DFT results

Ge$_8$Sb$_8$Te$_{84}$ glass was studied in r2SCAN+rVV10 (remark: a learned potential made the glass; this method failed its lab check; its conductivities tend to be low), where its diffuson thermal conductivity (Allen-Feldman) at 300 K equals 0.136 W/m·K and its thermal diffusivity D at T = 300 K equals 0.120 mm²/s.
Within r2SCAN+rVV10, 44.4ZrO$_2$·32.1HfO$_2$·14.2Nb$_2$O$_5$·9.3Y$_2$O$_3$ glass (remark: a learned potential made the glass; this method failed its lab check; its conductivities tend to be low) is found to have a diffuson thermal conductivity (Allen-Feldman) at 300 K of 0.932 W/m·K and a thermal diffusivity D at T = 300 K of 0.369 mm²/s.
amorphous Al54Y24Si22 oxide was studied in r2SCAN+rVV10 (remark: a learned potential made the glass; this method failed its lab check; its conductivities tend to be low), where its diffuson thermal conductivity (Allen-Feldman) at 300 K equals 0.980 W/m·K and its thermal diffusivity D at T = 300 K equals 0.444 mm²/s.
Within r2SCAN+rVV10, 32Ga$_2$O$_3$·24.2In$_2$O$_3$·23.4GeO$_2$·20.3SnO$_2$ glass (remark: a learned potential made the glass; this method failed its lab check; its conductivities tend to be low) is found to have a diffuson thermal conductivity (Allen-Feldman) at 300 K of 0.795 W/m·K and a thermal diffusivity D at T = 300 K of 0.316 mm²/s.
Within r2SCAN+rVV10, 63.3HfO$_2$·25.6TiO$_2$·11.1La$_2$O$_3$ glass (remark: a learned potential made the glass; this method failed its lab check; its conductivities tend to be low) is found to have a diffuson thermal conductivity (Allen-Feldman) at 300 K of 0.806 W/m·K and a thermal diffusivity D at T = 300 K of 0.327 mm²/s.
amorphous Si30Ge12Te58 was studied in r2SCAN+rVV10 (remark: a learned potential made the glass; this method failed its lab check; its conductivities tend to be low), where its diffuson thermal conductivity (Allen-Feldman) at 300 K equals 0.127 W/m·K and its thermal diffusivity D at T = 300 K equals 0.112 mm²/s.
Hf$_{0.45}$Mg$_{0.39}$Zr$_{0.16}$O$_{1.447}$N$_{0.109}$ glass was studied in r2SCAN+rVV10 (remark: a learned potential made the glass; this method failed its lab check; its conductivities tend to be low), where its diffuson thermal conductivity (Allen-Feldman) at 300 K equals 0.866 W/m·K and its thermal diffusivity D at T = 300 K equals 0.339 mm²/s.
amorphous Zr70Y21Hf9 oxynitride with 8% N was studied in r2SCAN+rVV10 (remark: a learned potential made the glass; this method failed its lab check; its conductivities tend to be low), where its diffuson thermal conductivity (Allen-Feldman) at 300 K equals 1.00 W/m·K and its thermal diffusivity D at T = 300 K equals 0.405 mm²/s.